compound  space group  functional  SOC-corrected r2SCAN band gap [eV]
K₂NaLaBr₆  P2₁/c  r2SCAN + SOC  4.39
alpha-lithium aluminium hydride  -  r2SCAN + SOC  5.14